At the PBE level, MoRuGe [F-43m] shows a calculated density of 8.79 g/cm3, an atomisation energy per atom of 5.70 eV per atom and a DOS at the Fermi level of 0.11 per eV per atom.
At the PBE level, NbCo3B2 [P6/mmm] shows a calculated density of 8.13 g/cm3, a decomposition energy ΔEd (compound minus competing phases) of 22 meV/atom, an atomisation energy per atom of 6.18 eV per atom and a DOS at the Fermi level of 0.49 per eV per atom.